Simulation summary

[dielectric-dependent PBE0] amorphous Al₀.₈Sc₀.₂O₁.₅ on Si (remark: a learned potential made the glass; this method failed its lab check): theoretical band gap of the dielectric = 6.983 eV